r²SCAN run on rhombohedral LiCoNbSe4 (No. 160) finished: net moment = 0.00 μB/formula unit
r²SCAN run on Ba3ZrRu2O9 (P-3m1) (remark: another spin order may be lower) finished: magnetic moment = 4.00 μB/formula unit
optB88-vdW run on cubic ScNi2 (No. 227) finished: total spin moment = 0.00 μB/formula unit
r²SCAN run on hexagonal YMn6GaGe5 (No. 187) finished: magnetic moment = 0.00 μB/formula unit
r2SCAN+rVV10 run on hexagonal Ba2PtH4 (No. 187) finished: magnetic moment = 0.00 μB/formula unit
rMGGAC run on FrCrSe2 (R3m) (remark: another spin order may be lower) finished: total spin moment per formula unit = 3.00 μB
HSE run on tetragonal MnMg3Se4 (No. 111) finished: total spin moment = 0.00 μB per formula unit
r²SCAN run on tetragonal CrMnAs (No. 129) finished: net moment = 0.00 μB/formula unit
r2SCAN+D3 run on 4H-gallium selenide finished: magnetic moment = 0.00 μB per formula unit
r²SCAN run on monoclinic Zr3TiSn (No. 14) finished: total magnetic moment = 0.00 μB/formula unit
GGA-PBE run on cubic GdPt4In (No. 216) finished: total spin moment per formula unit = 0.00 μB
r²SCAN run on rhombohedral LiAl2Cr3O6(CO3)2 (No. 148) (remark: the magnetic order is undecided) finished: net magnetic moment = 3.0 μB/formula unit
r²SCAN run on Sr2N3 (P1) finished: net moment per formula unit = 0.00 μB
GGA-PBEsol run on cubic NiFe (No. 221) finished: magnetic moment = 3.46 μB per formula unit
r²SCAN run on cubic Sc4Os7As6 (No. 229) finished: total magnetic moment = 0.00 μB/formula unit
r²SCAN run on monoclinic Ba2Ir3O8 (No. 12) finished: net moment = 0.00 μB/formula unit